Computed values

With r2SCAN+rVV10, we obtain for Tl<sub>2</sub>S (P-3m1, #164) a unit cell volume of 90.00 Å³, a number of atoms in the cell of 3 and a volume per atom of 30.00 Å³.
With CHGNet 0.3.0 (machine-learned potential), we obtain for Al<sub>2</sub>InGaP<sub>4</sub> (P-42m, #111) a unit cell volume of 175.0 Å³ and a number of atoms in the cell of 8.
Calculations on Li<sub>2</sub>MgZnF<sub>6</sub> (P4/mmm, #123) with r2SCAN+D3(BJ) yield a unit cell volume (10 atoms) of 118.4 Å³.
With HISS, we obtain for Hg<sub>4</sub>S<sub>3</sub>Se (Cm, #8) a unit cell volume of 419.7 Å³ and a number of formula units Z of 2.
Calculations on antifluorite K₂PtCl₆ (Fm3̄m, No. 225) with PET-OMat-S (machine-learned potential) yield a unit cell volume (36 atoms) of 1003 Å³.
With PET-OMat-S (machine-learned potential), we obtain for Ti<sub>3</sub>Mo<sub>2</sub>Rh (P4/mmm, #123) a unit cell volume of 92.95 Å³, a number of formula units Z of 1 and a volume per atom of 15.49 Å³.
Calculations on CdZn<sub>3</sub>S<sub>3</sub>Te (P3m1, #156) with Stillinger-Weber (force field) yield a unit cell volume of 186.3 Å³ and a number of atoms in the cell of 8.
With DFT-PBEsol, we obtain for MgY<sub>2</sub>Ag (Fm-3m, #225) a unit cell volume of 393.6 Å³ and a number of atoms in the cell of 16.
Calculations on PbCd<sub>5</sub>Te<sub>6</sub> (R3, #146) with DFT-PBEsol yield a unit cell volume (hexagonal axes, Z = 3) of 1294 Å³.
With r2SCAN+U, we obtain for Li<sub>4</sub>Fe<sub>3</sub>AlO<sub>8</sub> (R-3m, #166) a unit cell volume (hexagonal axes, Z = 3) of 426.2 Å³ and a volume per atom of 8.880 Å³.
With DFT-r2SCAN, we obtain for NiAlCr<sub>4</sub>S<sub>8</sub> (F-43m, #216) a unit cell volume (Z = 4) of 966.6 Å³ and a volume per atom of 17.26 Å³.
Calculations on Ba<sub>4</sub>AlP<sub>4</sub> (P4<sub>2</sub>/nmc, #137) with r2SCAN+rVV10 yield a unit cell volume (18 atoms) of 564.5 Å³.
With DFT-r2SCAN, we obtain for PdCu<sub>5</sub>Sb<sub>3</sub> (Pmmn, #59) a unit cell volume (18 atoms) of 297.0 Å³.
Calculations on TiNbS4 (C2/m) with SevenNet-0 (machine-learned potential) yield a unit cell volume of 549.7 Å³ and a number of atoms in the cell of 24.
With SevenNet-0 (machine-learned potential), we obtain for Ba<sub>2</sub>NiZn (R3m, #160) a unit cell volume (hexagonal axes, Z = 3) of 429.0 Å³.
Calculations on Ag with DFT-PBE yield a unit cell volume of 71.77 Å³ and a number of atoms in the cell of 4.